First-principles data

ScY3As4 [Cmmm, orthorhombic] was studied in DFT (r2SCAN), where its N(EF) equals 0.080 per eV per atom. ZnSrAsH [P3m1, trigonal] was studied in MGGAC, where its calculated energy band gap equals 2.18 eV.